Formula & Space group & Method & Result \\
\hline
KSbTe$_{2}$ & R3m & DFT (r2SCAN) & cell volume V (hexagonal axes, 12 atoms) 432.8 Å³ \\
zirconium monofluoride & R$\bar{3}$m & r2SCAN+rVV10 & unit cell volume (hexagonal axes) 196.1 Å³; number of atoms in the cell 12 \\
Hg$_{5}$S$_{2}$Se$_{2}$Te & I$\bar{4}$m2 & DFT (PBEsol) & unit cell volume 572.1 Å³; number of formula units Z 2 \\
Mg$_{2}$SiGeO$_{6}$ & Cm & SevenNet-0 (machine-learned potential) & cell volume 217.2 Å³; number of atoms in the cell 20; volume per atom 10.86 Å³ \\
CaBe$_{3}$O$_{4}$ & Ama2 & DFT (r2SCAN) & conventional cell volume 307.5 Å³; number of formula units Z 4 \\
PbGe & F-43m & DFT (PBE) & unit cell volume (Z = 4) 265.6 Å³ \\
OsTlBr$_{6}$ & R$\bar{3}$m & DFT (r2SCAN) & unit cell volume (hexagonal axes, Z = 3) 772.3 Å³ \\
C$_{24}$F$_{16}$N$_{2}$ & P2$_{1}$/c & r2SCAN+rVV10 & unit cell volume 956.3 Å³; number of atoms in the cell 84 \\
Nb$_{2}$Ru & Fmmm & vdW-DF3-opt2 & volume of the unit cell 196.7 Å³; number of atoms in the cell 12 \\
Cs$_{2}$Hg$_{3}$S$_{4}$ & Ibam & BEEF-vdW & unit-cell volume 1169 Å³; number of atoms in the cell 36 \\
Sn$_{2}$GeSi & P3m1 & DFT (LDA) & unit-cell volume 211.9 Å³; number of formula units Z 2; volume per atom 26.48 Å³ \\
SrLa$_{2}$AlO & P4/mmm & MACE-MPA-0 (machine-learned potential) & volume of the unit cell 128.6 Å³; number of atoms in the cell 5; volume per atom 25.72 Å³ \\
Cd$_{2}$Ge$_{2}$S$_{3}$Te & Pmmm & DFT (r2SCAN) & conventional cell volume 176.3 Å³; number of formula units Z 1; volume per atom 22.04 Å³ \\
Hf$_{3}$Ti$_{2}$N$_{6}$ & P6$_{3}$/mmc & DFT (r2SCAN) & cell volume V 258.7 Å³; number of atoms in the cell 22; volume per atom 11.76 Å³ \\
BaPbTiNbO$_{6}$ & I4/mmm & PET-OMat-S (machine-learned potential) & volume of the conventional unit cell (40 atoms) 541.0 Å³ \\
Zn$_{7}$S$_{3}$Se$_{4}$ & Imm2 & DFT (PBEsol) & unit cell volume (Z = 2) 588.0 Å³ \\
CdMg$_{3}$Se$_{4}$ & Pmm2 & SevenNet-0 (machine-learned potential) & unit-cell volume 221.4 Å³; number of formula units Z 1 \\
Mn2FeCo & R3m & MEAM (force field) & cell volume V (hexagonal axes) 142.6 Å³; number of formula units Z 3 \\
NaN2 & P4/mmm & DFT (r2SCAN) & unit cell volume (3 atoms) 37.92 Å³; volume per atom 12.64 Å³ \\
LaIr$_{5}$ & P6/mmm & DFT (PBE) & volume of the unit cell 108.7 Å³; number of formula units Z 1 \\
SnGeS$_{2}$Se$_{2}$ & C2 & MACE-MPA-0 (machine-learned potential) & volume of the unit cell 348.3 Å³; number of atoms in the cell 12; volume per atom 29.02 Å³ \\
Li$_{2}$PdF$_{6}$ & P4$_{2}$/mnm & r2SCAN+rVV10 & volume of the unit cell (Z = 2) 188.1 Å³; volume per atom 10.45 Å³ \\
BaHBr$_{2}$ & Pm & vdW-DF2 & unit cell volume 258.1 Å³; number of atoms in the cell 8 \\
SrTaN$_{2}$ & R$\bar{3}$m & AM05 & cell volume V (hexagonal axes, Z = 3) 155.4 Å³; volume per atom 12.95 Å³ \\
Fe$_{2}$Ge$_{3}$O$_{8}$ & C2/m & hybrid DFT (HSE06) & cell volume (26 atoms) 274.8 Å³; volume per atom 10.57 Å³ \\
ordered Ge$_{0.7}$Sn$_{0.1}$Si$_{0.2}$ & Imm2 & GFN1-xTB (tight binding) & unit cell volume 489.8 Å³; number of atoms in the cell 20 \\
InHfF$_{6}$ & Fm$\bar{3}$m & DFT (r2SCAN) & unit cell volume 640.0 Å³; number of formula units Z 4 \\
NbIO4F2 & P1 & r2SCAN+D3(BJ) & conventional cell volume 117.8 Å³; number of atoms in the cell 8 \\
TiSiO4 & Pmma & MACE-MPA-0 (machine-learned potential) & volume of the conventional unit cell (Z = 2) 248.9 Å³ \\
Na2SiO3 & Cmc21 & DFT (r2SCAN) & unit-cell volume (24 atoms) 305.8 Å³; volume per atom 12.74 Å³ \\
Pt4PdCo7 & P-1 & PET-OMat-S (machine-learned potential) & cell volume V (12 atoms) 156.2 Å³ \\
Co$_{16}$ZnSi$_{15}$ & Fm$\bar{3}$m & DFT (r2SCAN) & cell volume V 1348 Å³; number of formula units Z 4 \\